DFT results

At the r²SCAN level, CoRh4Ge2 (space group R-3m, no. 166) shows a nearest neighbours (Rh–Ge) of 2.48 Å and a nearest neighbours (Co–Rh) of 2.53 Å.
According to r²SCAN, TiV2 (space group P63/mmc, no. 194) has a site moments (Ti) of 0.39 μB.
At the r²SCAN level, KGeSb (space group P63mc, no. 186) shows a formation energy of -0.3 eV per atom.
At the HISS level, Hf2Ti3C4 (space group C2/m, no. 12) shows a density of states within about 0.4 eV of the Fermi level of 0.196 states/eV per atom.
At the r2SCAN+rVV10 level, C3HO6Tb (space group Pnma) shows an electrons per atom (filled shells, Tb 5d) of 1.2, a band centre from the valence band top (filled shells, Tb 5d) of -4.25 eV, an electrons per atom (filled shells, H 1s) of 0.8, a band centre from the valence band top (filled shells, H 1s) of -5.77 eV, an electrons per atom (filled shells, C 2p) of 1.9 and a band centre from the valence band top (filled shells, C 2p) of -6.27 eV.
According to r2SCAN+rVV10, Rb2LiPaTe4 (space group P2/m) has a formation energy of -1.2 eV per atom.
According to r²SCAN, Th4NSe3 (space group Cmmm) has a volume of 24 Å³ per atom.
At the r²SCAN level, V8Al4C3N (space group P-3m1, no. 164) shows a permittivity at 633 nm (ε1) of 8.8 and a permittivity at 633 nm (ε2) of 13.
At the r²SCAN level, Zr3GeAs2 (space group Immm, no. 71) shows a formation energy of -1.1 eV per atom.
At the HSE06+SOC level, electrons in half-Heusler zirconium nickel tin (space group F-43m, no. 216) shows a Seebeck coefficient at 300 K (doping 1e+18 per cm³) of -522 μV/K, a Seebeck coefficient at 300 K (doping 1e+19 per cm³) of -325 μV/K, a Seebeck coefficient at 300 K (doping 1e+20 per cm³) of -143 μV/K and a Seebeck coefficient at 300 K (doping 1e+21 per cm³) of -38 μV/K.
At the r²SCAN level, Mg8PtSn2 (space group Immm, no. 71) shows a mean Bader charge (Mg) of 1.45 e, a mean Bader charge (Pt) of -5.25 e and a mean Bader charge (Sn) of -3.16 e.
According to r2SCAN+rVV10, La2GeTe4 (space group P-4m2, no. 115) has a net magnetic moment of 0.0 μB per atom.
At the r2SCAN+rVV10 shifted to the HSE06 gap level, AsTeSe2 (space group P1, no. 1) shows a refractive index at long wavelengths of 2.92, an electronic permittivity of 8.52, a refractive index at 589 nm of 3.59, a birefringence at long wavelengths of 0.404, a birefringence at 589 nm of 0.780 and an onset of direct absorption at 1 per μm of 1.67 eV.
According to r²SCAN, ScGa3O3 (space group P-4m2, no. 115) has a calculated band gap of 0.0 eV.
At the r2SCAN+rVV10 level, CsK3Br4 (space group Cmmm, no. 65) shows a mean Bader charge (Cs) of 0.82 e, a mean Bader charge (K) of 0.85 e and a mean Bader charge (Br) of -0.84 e.
According to r²SCAN, Mg2NbRh4In (space group P4/mmm, no. 123) has an elastic constant (C11) of 277 GPa, an elastic constant (C12) of 98.4 GPa, an elastic constant (C13) of 143 GPa, an elastic constant (C33) of 213 GPa, an elastic constant (C44) of 90.5 GPa and an elastic constant (C66) of 80.4 GPa.
At the r2SCAN+rVV10 level, PrCd(100)/NaLuS2(10-14) shows a shortest distance across of 2.84 Å and an interface dipole of 0.07 eV.
According to r2SCAN with HSE06 band edges, the oxygen self-interstitial in Ag10Si4O13 (space group P-1, no. 2) (in equilibrium with the competing phases the host would decompose into) has a formation energy with Fermi level at valence band top (charge -2) of 4.55 eV.
At the r²SCAN level, Y2ZnO4 (space group C2/m, no. 12) shows an electron Frohlich coupling of 2.38, an electron polaron binding of 144 meV, an electron polaron mass of 0.93 m_e, a hole Frohlich coupling of 4.48 and a hole polaron binding of 280 meV.
At the r2SCAN+SOC level, SrAg3 (space group R-3m, no. 166) shows a volume of 25 Å³ per atom.
At the r²SCAN level, NiHg3 (space group P-3m1, no. 164) shows a net magnetic moment of 0.0 μB per atom.
According to r2SCAN+rVV10, C5H5F5O2Zn (space group P-1, no. 2) has a mean electron effective mass of 33.00 electron masses.
At the r²SCAN level, Y2Zn2Ga (space group C2/m, no. 12) shows a width of hyperbolic range of 0.00 eV and a mean interband ε2 from 800 to 2500 nm of 41.
At the r2SCAN+U level, RbIn2NpBr6 (space group R3, no. 146) shows a site moments (Np) of 3.77 μB.
At the PBEsol+SOC level, nickel polonide (space group P63/mmc, no. 194) shows an electron phonon coupling lambda of 0.43, a three lowest branches share of lambda of 32 %, a superconducting temperature of 0.34 K, a superconducting temperature anisotropic of 0.43 K, a superconducting temperature by McMillan's formula of 0.39 K and a superconducting temperature by Allen and Dynes formula of 0.40 K.
At the r²SCAN level, Y3Co4B4N3 (space group I4/mmm) shows a colour CIELAB (L*) of 72, a colour CIELAB (a*) of 0.00, a colour CIELAB (b*) of 2 and a colour CIELAB (C*) of 2.
According to HSE06, amorphous silicon magnesium scandium oxide (Mg/(Si+Mg+Sc) = 0.32, Sc/(Si+Mg+Sc) = 0.11) (remark: a learned potential made the glass) has a calculated gap with tail states of 5.673 eV.
At the r²SCAN level, YZr2Ru3 (space group P4/mmm) shows a permittivity at 633 nm (ε1) of 0.44 and a permittivity at 633 nm (ε2) of 20.
At the PBEsol level, MgWPt2 (space group P4/mmm) shows a density of states within about 0.4 eV of the Fermi level of 0.496 states/eV per atom.
At the r2SCAN+SOC level, YCuMgTe3 (space group P21/m) (remark: The undoped crystal's own electrons and holes change the coefficient by 10 μV/K or more up to 10¹⁸ per cm³ at 600 K and up to 10¹⁹ at 900 K, and the second set's often at heavier doping and lower temperature too. Those values hang on the gap, and on giving electrons and holes the same relaxation time. r2SCAN usually makes a gap too narrow. HSE06 gives these bands a gap of 0.88 eV) shows a undoped conductivity over relaxation time (best conducting, 300 K) of 0.00013 ×10¹⁸ per Ω m s, a undoped conductivity over relaxation time (best conducting, 600 K) of 0.053 ×10¹⁸ per Ω m s, a undoped conductivity over relaxation time (best conducting, 900 K) of 0.51 ×10¹⁸ per Ω m s, a undoped conductivity over relaxation time (second, 300 K) of 6e-05 ×10¹⁸ per Ω m s, a undoped conductivity over relaxation time (second, 600 K) of 0.025 ×10¹⁸ per Ω m s and a undoped conductivity over relaxation time (second, 900 K) of 0.23 ×10¹⁸ per Ω m s.
According to PBEsol, lanthanum substituting for titanium in C11b Ti2Pd (doped with 25% lanthanum) has a density of states within about 0.4 eV of the Fermi level of 1.152 states/eV per atom.
At the r2SCAN+rVV10 level, a random alloy of ScSb0.5As0.5 (space group Fm-3m, no. 225) shows a mixing energy of 33.5 meV/atom, an interaction parameter of 0.268 eV per shared site, a density of 5.24 g/cm³ and a volume above Vegard's law of 0.2 %.